First-principles data

[r²SCAN] orthorhombic LaTaO₄: cell volume V = 329.0 Å³, number of atoms in the cell = 24
[PET-OMat-S (machine-learned potential)] In₃AsSbP (space group #36): unit cell volume (24 atoms) = 616.5 Å³
[SCAN+rVV10] Cs₂Ag₂SeTe (space group #187): cell volume = 204.3 Å³, number of formula units Z = 1, volume per atom = 34.05 Å³
[PBE] B1 PbS: unit-cell volume = 217.3 Å³, number of atoms in the cell = 8
[r²SCAN+D3(BJ)] CI₃F (space group #62): cell volume V = 640.0 Å³, number of formula units Z = 4
[r²SCAN] BaAg₃Si (space group #107): volume of the unit cell = 233.2 Å³, number of atoms in the cell = 10, volume per atom = 23.32 Å³
[optB88-vdW] BaAgInSn₂ (space group #44): unit cell volume (Z = 2) = 292.2 Å³
[r²SCAN] LiBa₃RuO₆ (space group #167): volume of the conventional unit cell (hexagonal axes) = 1024 Å³, number of formula units Z = 6, volume per atom = 15.51 Å³
[PBEsol+D3(BJ)] NaCl-type CaTe: conventional cell volume (8 atoms) = 239.5 Å³
[PBEsol] In₂Sn (space group #225): volume of the conventional unit cell = 354.6 Å³, number of formula units Z = 4
[r²SCAN+rVV10] PbAu₂O₄ (space group #88): cell volume V (28 atoms) = 394.5 Å³
[PBE] Sc₂AlN₃ (space group #139): unit cell volume (Z = 2) = 127.6 Å³